Computed values

r²SCAN run on HgCd2S2Se (I-4m2) finished: unit cell volume = 321.7 Å³, number of atoms in the cell = 12
GGA-PBEsol run on Ca2ZrPbO6 (P2_1/c) finished: unit cell volume (Z = 2) = 262.1 Å³
SevenNet-0+D3(BJ) (machine-learned potential) run on InAl3N3P (Pm) finished: unit cell volume (8 atoms) = 110.3 Å³
PBEsol+D3(BJ) run on AgCuAl2S4 (I-42m) finished: unit cell volume (Z = 2) = 301.9 Å³
HSE run on SbTeS (P-1) (remark: doubtful: the cell's symmetry or starting geometry may have kept it from a lower structure) finished: unit cell volume (6 atoms) = 180.2 Å³, volume per atom = 30.03 Å³
HSE run on Zr2Ga (I4/mcm) finished: unit cell volume = 244.3 Å³, number of atoms in the cell = 12
GGA-PBEsol run on Ca4N2HCl (R-3m) finished: unit cell volume (hexagonal axes, 24 atoms) = 409.4 Å³
GGA-PBEsol run on zinc-blende copper(I) chloride finished: unit cell volume (Z = 4) = 148.5 Å³, volume per atom = 18.56 Å³
vdW-DF-cx run on hexagonal Laves phase YOs2 finished: unit cell volume (12 atoms) = 211.7 Å³, volume per atom = 17.64 Å³
GGA-PBEsol run on W3Pt (P2/m) finished: unit cell volume = 62.21 Å³, number of atoms in the cell = 4
GGA-PBEsol run on CsK3Cl4 (Pm-3m) finished: unit cell volume = 271.6 Å³, number of formula units Z = 1
r²SCAN run on Li4Ba6Sr6Ag2Sc6Hf3O24Te6 (F222) finished: unit cell volume = 3981 Å³, number of formula units Z = 4
r²SCAN run on In3Al4SbAs6 (Cm) finished: unit cell volume = 725.3 Å³, number of formula units Z = 2
DFT-LDA run on BiSbSeTe2 (C2/m) finished: unit cell volume (Z = 4) = 613.6 Å³
r²SCAN run on Ca2InGaN2 (P4mm) finished: unit cell volume = 102.2 Å³, number of atoms in the cell = 6
GGA-PBEsol run on Ru4NiCu3Al8 (Amm2) finished: unit cell volume = 413.8 Å³, number of atoms in the cell = 32
r²SCAN run on Mg3Au (Pmmn) finished: unit cell volume = 151.0 Å³, number of formula units Z = 2
GGA-PBEsol run on Y2ZrC3 (P-3m1) finished: unit cell volume = 88.15 Å³, number of formula units Z = 1
GGA-PBEsol run on NbAlMo (P3m1) finished: unit cell volume = 48.10 Å³, number of atoms in the cell = 3
GGA-PBE run on BaCaTa2O6 (I-42m) finished: unit cell volume = 270.4 Å³, number of formula units Z = 2
TM run on InAl2BAs4 (P3m1) finished: unit cell volume (8 atoms) = 172.8 Å³
GGA-PBE run on fluorite-type LaH2 (Fm-3m) finished: unit cell volume (12 atoms) = 181.2 Å³
HSE run on KBeP (P-6m2) finished: unit cell volume (3 atoms) = 62.28 Å³
r²SCAN run on SmYFe6 (R3m) finished: unit cell volume (hexagonal axes, Z = 9) = 1144 Å³